1. VTaTi2Ge4Si4 [C222, No. 21]: PET-OMat-S (machine-learned potential) cell volume V 358.4 Å³, number of atoms in the cell 24
2. intermetallic W4Ni [I4/m, No. 87]: EAM (force field) cell volume V 152.5 Å³, number of formula units Z 2
3. Li2NiMo3N6 (lithium nickel molybdenum nitride) [P63/mcm, No. 193]: r²SCAN cell volume V 222.0 Å³, number of atoms in the cell 24
4. intermetallic Au7Cu [Cmmm, No. 65]: r²SCAN cell volume V (Z = 2) 269.6 Å³
5. CrTa16Mo7O48 [P1]: r2SCAN+U cell volume V (72 atoms) 855.4 Å³
6. BaHf2N3 (barium hafnium nitride) [I4/mmm, No. 139]: GGA-PBEsol cell volume V 186.2 Å³, number of atoms in the cell 12
7. La4Y2C3Se3 [C2/m]: HSE cell volume V (24 atoms) 555.5 Å³, volume per atom 23.15 Å³
8. NiMnPI [P3m1, No. 156]: GGA-PBE cell volume V 73.74 Å³, number of formula units Z 1
9. BrF [Cmc21]: r2SCAN+rVV10 cell volume V (Z = 4) 178.8 Å³
10. Mg4ZnCd3Ga4 [P-43m]: HSEsol cell volume V 253.1 Å³, number of formula units Z 1
11. cubic HfO2 [Fm-3m]: HSE cell volume V 129.3 Å³, number of formula units Z 4, volume per atom 10.77 Å³
12. Na2SnF6 (sodium tin fluoride) [P-31m, No. 162]: r²SCAN cell volume V (9 atoms) 120.3 Å³, volume per atom 13.36 Å³
13. TiSnO4 (titanium tin oxide) [Cmmm, No. 65]: MACE-MPA-0 (machine-learned potential) cell volume V 139.6 Å³, number of formula units Z 2
14. NiAs-type CrSb [P63/mmc, No. 194]: r²SCAN cell volume V (4 atoms) 83.52 Å³, volume per atom 20.88 Å³
15. CrBi4Te7 (chromium bismuth telluride) [C2/m, No. 12]: r²SCAN cell volume V (24 atoms) 821.3 Å³
16. LiRuAs (lithium ruthenium arsenide) [P-62m, No. 189]: GGA-PBEsol cell volume V (9 atoms) 124.8 Å³
17. intermetallic Fe4Co [Fmmm, No. 69]: GGA-PBEsol cell volume V 218.1 Å³, number of atoms in the cell 20, volume per atom 10.90 Å³
18. Lu2GaAlO6 (lutetium gallium aluminum oxide) [Cm, No. 8]: GGA-PBEsol cell volume V (20 atoms) 237.5 Å³
19. hexagonal LaH3O3: GGA-PBE cell volume V 145.5 Å³, number of atoms in the cell 14
20. cubic Laves phase Co2Zr: r²SCAN cell volume V 320.0 Å³, number of formula units Z 8
21. GaInAsP [Cc, No. 9]: LDA cell volume V 373.8 Å³, number of formula units Z 4
22. TiMo2 [I4/mmm]: r²SCAN cell volume V 94.14 Å³, number of formula units Z 2
23. Ga2Al2P2AsSb [Pmm2, No. 25]: GFN1-xTB (tight binding) cell volume V 185.1 Å³, number of formula units Z 1
24. intermetallic Th2Pd [I4/mcm, No. 140]: GGA-PBEsol cell volume V (Z = 4) 305.8 Å³, volume per atom 25.48 Å³